Computed values

Task: estimate the GGA-PBEsol result for Co2PtCu (P4mm).
Answer: E_f 0.02 eV per atom